Computed values

Q: What does r²SCAN+U give for Mn₅LaSr₄O₁₃ (Pm, no. 6)?
A: The [101] hole mass is 1.1 mₑ and the b-axis hole mass m_h,b is 5.6 mₑ.

Task: estimate the r²SCAN+U result for InFeF₆ (P-31c, no. 163).
Answer: effective hole mass parallel to the ab plane 14 mₑ

Q: What does r2SCAN give for IrSrIO₆ (P312, no. 149)?
A: The effective hole mass parallel to the ab plane is 4.9 mₑ and the m_h* along c is 10 mₑ.

Task: estimate the r²SCAN+rVV10 result for Sn₈Ba₁₃Si₆As₂₂ (I-42m, no. 121).
Answer: effective hole mass parallel to the ab plane 2.2 mₑ and m_h* along c 4.8 mₑ

Task: estimate the r2SCAN result for BaSiB₂O₆ (R-3, no. 148).
Answer: effective hole mass parallel to the ab plane 3.9 mₑ and m_h* along c 3.2 mₑ

Task: estimate the r2SCAN result for CrNaSe₂ (R-3m, no. 166).
Answer: effective hole mass parallel to the ab plane 1.6 mₑ and m_h* along c 7.1 mₑ

Task: estimate the r²SCAN+rVV10 result for Zn₂NaCs₃Cl₈ (P-3m1, no. 164).
Answer: effective hole mass parallel to the ab plane 5.2 mₑ and m_h* along c 42 mₑ

Q: What does r²SCAN+rVV10 give for Zn₂AsAt (I-42d, no. 122)?
A: The effective hole mass parallel to the ab plane is 0.48 mₑ and the m_h* along c is 0.64 mₑ.

Task: estimate the r²SCAN+rVV10 result for CaRbSbBr₆ (P312, no. 149).
Answer: effective hole mass parallel to the ab plane 9.8 mₑ and m_h* along c 6.4 mₑ

Q: What does r²SCAN+rVV10 give for Cs₁₀Te₄Se (I4/m, no. 87)?
A: The effective hole mass parallel to the ab plane is 3.9 mₑ and the m_h* along c is 2.8 mₑ.

Q: What does r²SCAN+rVV10 give for CdK₂Br₄ (P2₁, no. 4)?
A: The b-axis hole mass m_h,b is 0.54 mₑ, the hole effective mass along the a axis is 18 mₑ and the hole effective mass perpendicular to the ab plane is 38 mₑ.

Q: What does r2SCAN give for Hg₂MgF₆ (P4₂/mnm, no. 136)?
A: The effective hole mass parallel to the ab plane is 2.5 mₑ and the m_h* along c is 4.9 mₑ.

Task: estimate the r²SCAN+rVV10 result for Lu₂SiAt₂ (R-3m, no. 166).
Answer: effective hole mass parallel to the ab plane 0.42 mₑ and m_h* along c 4.9 mₑ

Q: What does r2SCAN give for ZrCu₃Cs₂F₁₂ (R-3m, no. 166)?
A: The effective hole mass parallel to the ab plane is 15 mₑ and the m_h* along c is 9.5 mₑ.

Task: estimate the r2SCAN result for L-Mg₂NF.
Answer: effective hole mass parallel to the ab plane 5.1 mₑ and m_h* along c 0.79 mₑ

Task: estimate the r2SCAN result for Ag₃PSe₄ (Pmn2₁, no. 31).
Answer: hole effective mass along the a axis 0.58 mₑ, m_h* along c 1.3 mₑ and b-axis hole mass m_h,b 6.3 mₑ

Q: What does r2SCAN give for Cu₂O (Cmcm, no. 63)?
A: The b-axis hole mass m_h,b is 0.72 mₑ, the hole effective mass along the a axis is 1.4 mₑ and the m_h* along c is 2.2 mₑ.
When Cu2O (phase not stated) is measured, the hole mass is 0.58 m_e (smallest effective mass) and the hole mass is 0.58 m_e (polaron mass, lighter of two hole masses, at 5 K or lower, cyclotron resonance).

Task: estimate the r2SCAN result for PuRbCs₂O₅ (Immm, no. 71).
Answer: m_h* along c 1.6 mₑ, hole effective mass along the a axis 5.1 mₑ and b-axis hole mass m_h,b 8.9 mₑ

Task: estimate the r²SCAN+rVV10 result for Ga₄MnZnSe₈ (P-4, no. 81).
Answer: effective hole mass parallel to the ab plane 1.9 mₑ and m_h* along c 2.0 mₑ

Task: estimate the r²SCAN+rVV10 result for Rb₄IBr₃ (Cmmm, no. 65).
Answer: m_h* along c 1.1 mₑ and hole effective mass along the a axis 21 mₑ

Q: What does r2SCAN give for BaLa4Cu5O12 (P4/m)?
A: The effective hole mass parallel to the ab plane is 6.5 mₑ and the m_h* along c is 0.41 mₑ.

Q: What does r2SCAN give for NpLiNa₂S₄ (P2/m, no. 10)?
A: The b-axis hole mass m_h,b is 2.3 mₑ.

Q: What does r²SCAN+rVV10 give for CuAgLi₂Br₄ (Pmn2₁, no. 31)?
A: The hole effective mass along the a axis is 2.3 mₑ, the m_h* along c is 9.3 mₑ and the b-axis hole mass m_h,b is 19 mₑ.

Task: estimate the r2SCAN result for Zn₂TbGdAs₂O₂ (P4mm, no. 99).
Answer: effective hole mass parallel to the ab plane 0.29 mₑ and m_h* along c 1.9 mₑ

Task: estimate the r2SCAN result for GaLi₅S₄ (P2₁/m, no. 11).
Answer: hole effective mass at 2 degrees from the direction perpendicular to the bc plane 0.37 mₑ, effective mass of holes at 2° to the c-axis 2.4 mₑ and b-axis hole mass m_h,b 3.0 mₑ

Q: What does r²SCAN+rVV10 give for TmPm₂K₃Te₆ (C2/m, no. 12)?
A: The hole effective mass along the a axis is 0.38 mₑ, the b-axis hole mass m_h,b is 0.38 mₑ and the hole effective mass perpendicular to the ab plane is 2.2 mₑ.

Task: estimate the r2SCAN result for CuNaC₂ (P4/mmm, no. 123).
Answer: effective hole mass parallel to the ab plane 1.6 mₑ and m_h* along c 1.4 mₑ

Q: What does r²SCAN+U give for CsTiS₂O₈ (P-1, no. 2)?
A: The effective mass of holes at 6° to the ac-plane normal is 6.1 mₑ and the hole effective mass m_h* at 6° from [100] is 21 mₑ.

Task: estimate the r2SCAN result for SnAg₃P₇ (P2₁/m, no. 11).
Answer: b-axis hole mass m_h,b 0.35 mₑ, hole effective mass along a direction 10° from [10−1] 1.0 mₑ and hole effective mass along a direction 9° from [101] 1.4 mₑ

Task: estimate the r2SCAN result for Sm(SeO3)Cl (Pnma).
Answer: hole effective mass along the a axis 3.4 mₑ, m_h* along c 7.8 mₑ and b-axis hole mass m_h,b 9.5 mₑ

Task: estimate the r²SCAN+U result for MnCs₂O₄ (Pnma, no. 62).
Answer: b-axis hole mass m_h,b 3.2 mₑ

Q: What does r2SCAN give for IrCsHF₆ (P1, no. 1)?
A: The hole effective mass along a direction 20° from [1−11] is 36 mₑ.